Computed values

Formula	Space group	System	Theory	Remark	Result
InPS4	I-4	Mn on In's site	r2SCAN with HSE06 band edges	-	unpaired electrons (charge +1) 3; unpaired electrons (charge 0) 4; unpaired electrons (charge -1) 5
Bi4Ru2O11	P-1	-	DFT (r2SCAN)	-	hole mass (at 4° from the normal to the ab plane) 1.7 m_e; hole mass (at 9° from a) 5.3 m_e; hole mass (at 8° from b) 6.7 m_e
Ba$_{2}$Ti$_{3}$Se$_{8}$	C2/m	-	r2SCAN+SOC	-	valence spin splitting 0.00 meV; valence spin splitting coefficient α 0.00 eV Å; conduction spin splitting 0.00 meV; conduction spin splitting coefficient α 0.00 eV Å
LiUSn$_{2}$S$_{5}$	Cmc2$_{1}$	-	r2SCAN+rVV10 shifted to the HSE06 gap	-	refractive index at 589 nm (along a) 3.39; refractive index at 589 nm (along b) 3.44; refractive index at 589 nm (along c) 2.92
TiTaPt$_{2}$AlCu$_{3}$	Pmm2	biaxially strained by -2% in the (001) plane	DFT (PBEsol)	-	volume 13.9 Å³ per atom
CsPbGaSe3	Cmcm	-	r2SCAN+rVV10	-	energy above hull 73 meV/atom; cohesive energy 3.44 eV/atom; density 5.51 g/cm³; formation energy with spin-orbit coupling -0.900 eV/atom
Ti$_{2}$RuRh	Fm$\bar{3}$m	-	PET-OMAD-S (machine-learned potential)	without LO-TO splitting	top optical phonon 256 cm⁻¹
Na3Mg2In3	P-62m	-	r2SCAN+rVV10	-	energy of formation -0.15 eV per atom